| Compound | Space group | Functional | Remark | Result |
|---|---|---|---|---|
| TbZnB5O10 | P21/c | r2SCAN | 4f levels left out | hull distance 3 meV per atom; volumetric mass density 4.80 g/cm3 |
| MgHgO2 | R-3m | HSE06 | - | lattice parameter a 3.217 angstrom; lattice parameter c 18.07 angstrom; volumetric mass density 7.904 g/cm3; average nearest-neighbor distance 2.017 angstrom |
| Er₂Ni₂Ga | Immm | r2SCAN | - | Er 5d PDOS per atom integrated over occupied states 2.2; Er 5d-band center vs. EF (occupied states) -2.39 eV; Ni 3d PDOS per atom integrated over occupied states 8.9; Ni 3d-band center vs. EF (occupied states) -2.05 eV; Ga 4s PDOS per atom integrated over occupied states 1.2; Ga 4s-band center vs. EF (occupied states) -7.03 eV |
| BiVO₃ | P2₁/c | r²SCAN+U | - | b-axis hole effective mass 1.9 m₀; effective mass of holes at 27° to the bc-plane normal 2.7 m₀; hole effective mass at 27° from the c axis 4.4 m₀ |